DFT results

r2SCAN+rVV10 gives Ti2VSiP5 (P2_12_12_1, #19) a heat of formation of -0.78 eV per atom.
DFT-LDA gives RhPt5 (P4/mmm, #123) (remark: doubtful: it includes the strain energy of another functional's geometry) a heat of formation of 0.02 eV per atom.
r2SCAN+D3(BJ) gives BiSnPS6 (R3) a heat of formation of -0.27 eV per atom.
r2SCAN+rVV10 predicts that InW3Te3 (P6_3/m, #176) has a heat of formation of -0.08 eV per atom.
r2SCAN meta-GGA gives Sc6VTe2 (P-62m, #189) a heat of formation of -0.62 eV per atom.
r2SCAN meta-GGA gives Ta6Co6Be (R-3m, #166) a heat of formation of -0.17 eV per atom.
r2SCAN+rVV10 predicts that Cs2NiWS4 (Fddd, #70) has a heat of formation of -1.09 eV per atom.
r2SCAN meta-GGA gives Sr4Zn3 (R-3m) a heat of formation of -0.11 eV per atom.
r2SCAN meta-GGA gives Ni6Zn2N (P4/mmm) a heat of formation of -0.14 eV per atom.
r2SCAN meta-GGA predicts that Ra2LuBiO6 (Fm-3m, #225) has a heat of formation of -2.62 eV per atom.
DFT (PBEsol) predicts that CaSc2FeO6 (R-3, #148) has a heat of formation of -2.72 eV per atom.
r2SCAN+rVV10 predicts that Ba2AuZrS5 (Cmc2_1, #36) has a heat of formation of -1.70 eV per atom.
TM gives Nb2ReTe6 (C2/m, #12) (remark: doubtful: it includes the strain energy of another functional's geometry) a heat of formation of -0.35 eV per atom.
r2SCAN meta-GGA gives BaMgZnGe2 (I-4m2, #119) a heat of formation of -0.49 eV per atom.
r2SCAN+rVV10 predicts that In2AlF5 (Cmcm) has a heat of formation of -2.81 eV per atom.
r2SCAN meta-GGA gives Hf5FeCo4 (P4/mmm) a heat of formation of -0.36 eV per atom.